Task: estimate the PET-OMat-S (machine-learned potential) result for AlRuZr in P-62m, no. 189.
Answer: bulk modulus 148 GPa

Task: estimate the r²SCAN+rVV10 result for Ca8As3PI4 in R-3m.
Answer: volume per atom 30.1 A^3/atom